Compound, Space group, Case, Method, Average surface stress (f_xx + f_yy)/2 (positive in tension) [N/m]
manganese ditelluride, "Pnnm, No. 58", "(0 1 0) facet, outermost layer Te, subsurface Mn", DFT (r2SCAN), 0.4
NiPdSi2, P21/m, "(001) surface, ending in Si over Pd", DFT (r2SCAN), 0.3
InP3, R-3m, "(01-12) surface, ending in In over P", DFT (r2SCAN), -0.7
Sc3Pt2Au, P4/mmm, "(100) surface, ending in half a plane of Pt2Au over 3 Sc", DFT (r2SCAN), 1.3
HgMg3Se4, "Pmn21, No. 31", "(0 1 0) facet, outermost layer MgHgSe2, subsurface Mg2Se2", r2SCAN+rVV10, 0.1
WGe2, I4/mmm, "(110) surface, ending in WGe2 over WGe2", DFT (r2SCAN), 1.1
Ti3CO2, "Fddd, No. 70", "(0 1 0) facet, outermost layer Ti, subsurface TiCO2", DFT (r2SCAN), 4.0
Al2Fe7, "P-3m1, No. 164", "(10-10) facet, outermost layer half a layer of Fe, subsurface Fe2Al", DFT (r2SCAN), 1.0
In2Ca, "P63/mmc, No. 194", "(0001) facet, outermost layer half a layer of Ca, subsurface In", DFT (r2SCAN), 0.1
A15 IrV3, -, "(1 1 1) facet, outermost layer half a layer of Ir, subsurface 3 V", DFT (r2SCAN), 2.9
D022 Pd3V, "I4/mmm, No. 139", "(0 0 1) facet, outermost layer half a layer of Pd, subsurface VPd", DFT (r2SCAN), 1.9
MgCu2-type Pd2Ba, -, "(1 0 0) facet, outermost layer half a layer of Pd, subsurface Ba", DFT (r2SCAN), 1.3
BiAu2Sr2, "Cmmm, No. 65", "(1 1 0) facet, outermost layer Sr, subsurface Au", r2SCAN+rVV10, 0.4
Sc5YN6, "C2/m, No. 12", "(1 1 1) facet, outermost layer Sc2N2, subsurface YScN2", DFT (r2SCAN), 0.6
LaYCuSi3, Fmmm, "(010) surface, ending in half a plane of LaY over CuSi3", DFT (r2SCAN), 0.4
Ag2Ca3Sr2, "C2/m, No. 12", "(2 0 -1) facet, outermost layer Sr, subsurface Ca", DFT (r2SCAN), 0.3
Pt2ErSi2, "P4/nmm, No. 129", "(1 0 0) facet, outermost layer Pt2ErSi2, subsurface Pt2ErSi2", DFT (r2SCAN), 2.9
Tm2Au2In, P4/mbm, "(100) surface, ending in half a plane of In over Au", DFT (r2SCAN), 2.0
ZnHgTe2, "I-42d, No. 122", "(1 1 0) facet, outermost layer Te, subsurface HgZn", r2SCAN+rVV10, 0.3
IrTb6Br10, "P-1, No. 2", "(2 0 1) facet, outermost layer TbBr3 (out of IrTb6Br10), subsurface Tb5IrBr7 (out of IrTb6Br10) and IrTb6Br10", r2SCAN+rVV10, 0.0
HgZn2S3, Fdd2, "(100) surface, ending in S over HgZn2S", DFT (r2SCAN), 0.2
PtY2S, "Cmcm, No. 63", "(0 1 0) facet, outermost layer S, subsurface Y", DFT (r2SCAN), 0.9
Fe2MnB4, "Immm, No. 71", "(1 1 2) facet, outermost layer B, subsurface FeB", DFT (r2SCAN), 3.9
FeTi3S6, P-31c, "(0001) surface, ending in half a plane of Ti over 3 S", DFT (r2SCAN), -0.2